Fe-substituted Ag₃In (7 of 15 Ag sites) by r²SCAN (remark: it fails the test of stability) => ΔV/V on formation from the elements -5.56 %, heat of formation 0.134 eV/atom, energy above the convex hull of competing phases 0.17 eV/atom
Cu-substituted Ag₃Sn (9 of 18 Ag sites) by r²SCAN (remark: it fails the test of stability) => ΔV/V on formation from the elements -6.57 %, heat of formation 0.0440 eV/atom, energy above the convex hull of competing phases 0.0700 eV/atom
Ag-substituted CuSn (4 of 10 Cu sites) by r²SCAN => ΔV/V on formation from the elements -1.28 %, heat of formation -0.00901 eV/atom, energy above the convex hull of competing phases 0.026 eV/atom
Pt-substituted CoSn₂ (3 of 8 Co sites) by r²SCAN (remark: it fails the test of stability) => ΔV/V on formation from the elements -14.9 %, heat of formation -0.119 eV/atom, energy above the convex hull of competing phases 0.086 eV/atom
Ag₃In with Fe substituted for 2 of the 15 Ag atoms and Sb for 1 of the 5 In atoms by r²SCAN (remark: it fails the test of stability) => ΔV/V on formation from the elements -6.14 %, heat of formation 0.0584 eV/atom, energy above the convex hull of competing phases 0.11 eV/atom
CoSn3 with Fe on 3 of 8 Co sites and Zn on 10 of 24 Sn sites by r²SCAN (remark: it fails the test of stability) => ΔV/V on formation from the elements 1.94 %, heat of formation 0.0563 eV/atom, energy above the convex hull of competing phases 0.12 eV/atom
FeSn with Co on 3 of 12 Fe sites by r²SCAN (remark: it fails the test of stability) => ΔV/V on formation from the elements -7.01 %, heat of formation 0.00844 eV/atom, energy above the convex hull of competing phases 0.066 eV/atom
Co-substituted PdAl₂ (3 of 7 Pd sites) by r²SCAN (remark: it fails the test of stability) => ΔV/V on formation from the elements 7.62 %, heat of formation -0.462 eV/atom, energy above the convex hull of competing phases 0.13 eV/atom